DFT results

Q: What does DFT-r2SCAN give for tetragonal InAgSiS₄ (I4̄)?
A: The E above hull is 2 meV atom⁻¹, the cohesive energy (E_coh) is 3.77 eV per atom and the D_calc is 3.71 g/cm3.